| compound | space group | functional | result |
|---|---|---|---|
| cobalt(II) fluorosulfate (CoS<sub>2</sub>O<sub>6</sub>F<sub>2</sub>) | No. 147 | r²SCAN+U+rVV10 | occupation n_2p per F atom 5.4; occupied F 2p band center relative to the valence band maximum -5.61 eV |
| NiMnFeSe<sub>3</sub> | No. 11 | r²SCAN+rVV10 | occupation n_3d per Ni atom 8.8; occupied Ni 3d band center relative to the Fermi level -2.18 eV; occupation n_3d per Mn atom 5.5; occupied Mn 3d band center relative to the Fermi level -3.15 eV; occupation n_3d per Fe atom 6.5; occupied Fe 3d band center relative to the Fermi level -3.25 eV |
| Zn<sub>4</sub>MnOS<sub>4</sub> | No. 8 | DFT-r2SCAN | occupation n_3d per Zn atom 10; occupied Zn 3d band center relative to the valence band maximum -6.22 eV; occupation n_3d per Mn atom 5.3; occupied Mn 3d band center relative to the valence band maximum -2.18 eV; occupation n_2p per O atom 5.3; occupied O 2p band center relative to the valence band maximum -3.64 eV |
| Li<sub>3</sub>Y<sub>3</sub>ZrO<sub>8</sub> | No. 21 | DFT-r2SCAN | occupation n_4d per Y atom 1.3; occupied Y 4d band center relative to the valence band maximum -2.30 eV; occupation n_4d per Zr atom 1.8; occupied Zr 4d band center relative to the valence band maximum -2.60 eV; occupation n_2p per O atom 5.0; occupied O 2p band center relative to the valence band maximum -1.67 eV |
| Y<sub>6</sub>NiSb<sub>2</sub> | No. 189 | r²SCAN+rVV10 | occupation n_4d per Y atom 2.1; occupied Y 4d band center relative to the Fermi level -1.75 eV; occupation n_3d per Ni atom 8.8; occupied Ni 3d band center relative to the Fermi level -1.96 eV; occupation n_5s per Sb atom 1.5; occupied Sb 5s band center relative to the Fermi level -9.91 eV |
| Co<sub>2</sub>Ni<sub>5</sub>Pt<sub>2</sub> | No. 12 | DFT-r2SCAN | occupation n_3d per Co atom 7.7; occupied Co 3d band center relative to the Fermi level -2.87 eV; occupation n_3d per Ni atom 8.8; occupied Ni 3d band center relative to the Fermi level -2.27 eV; occupation n_5d per Pt atom 9.0; occupied Pt 5d band center relative to the Fermi level -4.05 eV |
| Rb2UBr2Cl4 | C2/m | r²SCAN+U | occupation n_4p per Rb atom 6.0; occupied Rb 4p band center relative to the valence band maximum -10.04 eV; occupation n_6d per U atom 2.2; occupation n_5f per U atom 2.8; occupied U 5f band center relative to the valence band maximum -0.78 eV; occupation n_4p per Br atom 5.4 |
| Tl<sub>2</sub>NiO<sub>4</sub> | No. 46 | r²SCAN+U | occupation n_2p per O atom 5.0; occupied O 2p band center relative to the valence band maximum -2.42 eV |